DFT results

Calculations on AgIn2AsSe2 (I-4m2, tetragonal) with r2SCAN+rVV10 yield a net magnetic moment of 0.00 μB/formula unit.